First-principles data

Task: estimate the r²SCAN+rVV10 result for Na<sub>3</sub>Dy<sub>2</sub>TmTe<sub>6</sub> [No. 12] (remark: 4f levels left out).
Answer: E above hull 0.0 meV atom⁻¹, ρ 5.99 g/cc and ΔE<sub>f</sub> with SOC -1.546 eV atom⁻¹